{"formula": "Ra₂PBr", "sg": "R-3m", "xc": "r2SCAN+rVV10", "calculated energy band gap [eV]": 1.44}